Simulation summary

CoRhAl2 (space group P4/mmm, no. 123) was studied in r²SCAN, where its total spin moment equals 0.38 μB/formula unit.
Within r²SCAN+U, titanium dioxide(H) is found to have a net moment of 0.00 μB/formula unit.
Ca3Sc2S5 (space group C2/m, no. 12) was studied in r²SCAN+rVV10, where its magnetic moment equals 0.00 μB per formula unit.
Within r²SCAN, Bi3InS6 (space group R3m) is found to have a magnetic moment of 0.00 μB/formula unit.
Cs2Au2HgBi2 (space group C2/m) was studied in HSEsol, where its total magnetic moment per formula unit equals 0.00 μB.
Within r²SCAN, Sc2CoInC (space group P4/mmm, no. 123) is found to have a total magnetic moment of 0.00 μB per formula unit.
D03 Fe3Ga was studied in TPSS, where its net magnetic moment equals 6.12 μB per formula unit.
Within PBEsol, Co5Pd (space group P4/mmm) is found to have a total magnetic moment per formula unit of 8.57 μB.
Nb2Fe3Zn (space group P63/mmc, no. 194) was studied in r²SCAN+rVV10, where its net moment per formula unit equals 0.00 μB.
Sr2TiRuO6 (space group P4/mmm, no. 123) was studied in LDA (remark: other calculations of this phase find no net moment), where its total magnetic moment equals 0.58 μB per formula unit.
Within r²SCAN, ZnAs2N4 (space group Fd-3m, no. 227) is found to have a total spin moment per formula unit of 0.00 μB.
Within HSE06, Fe3Rh2PdNi6 (space group Pmm2, no. 25) (remark: another spin order may be lower) is found to have a total magnetic moment of 17.10 μB per formula unit.